Simulation summary

DFT (r2SCAN) gives calcium beryllium silicide (CaBeSi) in P-6m2 a conventional cell volume of 57.24 Å³, a number of formula units Z of 1 and a volume per atom of 19.08 Å³. SCAN+rVV10 gives tetragonal zircon bismuth orthovanadate in I4_1/amd a conventional cell volume of 341.4 Å³, a number of atoms in the cell of 24 and a volume per atom of 14.23 Å³. DFT (r2SCAN) gives HgCd2Te3 in P3m1 a conventional cell volume of 212.0 Å³ and a number of atoms in the cell of 6. PBE+D3(BJ) predicts that LuScO2Br2 in P4mm has a conventional cell volume of 111.3 Å³, a number of atoms in the cell of 6 and a volume per atom of 18.56 Å³. AM05 gives V2Pt3 intermetallic in I4/mmm a conventional cell volume (10 atoms) of 139.4 Å³. PET-MAD-S 1.6+D3(BJ) (machine-learned potential) predicts that Cl in I4/m has a conventional cell volume of 474.2 Å³ and a number of atoms in the cell of 16. HISS predicts that Ag2ZnSiS4 in Pc has a conventional cell volume of 334.8 Å³ and a number of formula units Z of 2. DFT (PBE) predicts that calcium metaborate in Cc has a conventional cell volume (28 atoms) of 258.4 Å³. SevenNet-l3i5 (machine-learned potential) gives silver(I) nitrate in R3c a conventional cell volume (hexagonal axes) of 408.7 Å³ and a number of atoms in the cell of 30. PET-OMat-S (machine-learned potential) predicts that monoclinic barium bismuth oxide in C2/m has a conventional cell volume of 344.9 Å³ and a number of formula units Z of 4. PW91 predicts that Ge5Si3 in P3m1 has a conventional cell volume (8 atoms) of 180.5 Å³. PET-OMat-S (machine-learned potential) gives neodymium cobalt boride (NdCoB2) in Pmn2_1 a conventional cell volume (Z = 2) of 104.0 Å³.